First-principles data

Crystal  Symmetry  Theory  Unit cell volume (40 atoms) [Å³]
Ni$_{2}$Pt$_{3}$  No. 2  r2SCAN  552.0